At the r2SCAN level, SmLiP4O12 (No. 15) shows a Li rms displacement from equilibrium along a, ⟨u_a²⟩^(1/2), at 298 K of 0.120 Å, a u_rms(Li) along b at 298 K of 0.101 Å, a 298 K rms displacement ⟨u_c²⟩^(1/2) of lithium atoms of 0.117 Å, a Sm rms displacement from equilibrium along a, ⟨u_a²⟩^(1/2), at 298 K of 0.075 Å, a u_rms(Sm) along b at 298 K of 0.073 Å and a 298 K rms displacement ⟨u_c²⟩^(1/2) of samarium atoms of 0.074 Å. At the LDA level, CuNiS2 (No. 115) shows an average volume per atom of 16 Å^3/atom. According to r²SCAN+U, LiAlVF6 (P-31c) has a zz component of the Li electric-field-gradient tensor in its principal axis system of 0.031 ×10²¹ V/m², a Li-site field-gradient asymmetry parameter of 0.00, a modulus of the lithium nuclear quadrupole coupling e²Qq/h of 0.030 MHz, a highest NQR transition frequency for Li of 0.015 MHz, a zz component of the Al electric-field-gradient tensor in its principal axis system of 0.40 ×10²¹ V/m² and an Al-site field-gradient asymmetry parameter of 0.00. At the r²SCAN with HSE06 band edges level, a Ti vacancy in Ti2Ba3O7 (No. 42) (remark: further charges may be stable) shows a number of unpaired electrons (q = +2) of 0.00, a number of unpaired electrons (q = 0) of 0.00, a number of unpaired electrons (q = -3) of 1 and a number of unpaired electrons (q = -4) of 0.00.